At the DFT-r2SCAN level, CeAuGe (10-12) (P6₃mc) (terminated by Ge over Au and 2 Ce) shows a work function Φ of 3.71 eV.
At the DFT-r2SCAN level, Heusler Co₂NbSn (110) (terminated by Co₂NbSn over Co₂NbSn) shows a work function Φ of 4.65 eV.
According to DFT-r2SCAN, MnCo₅Al₄ (001) (P4/mmm) (terminated by Co over Mn) has a work function Φ of 4.31 eV.
At the DFT-r2SCAN level, ZrPtGa (201) (Pnma) shows a work function Φ of 3.94 eV.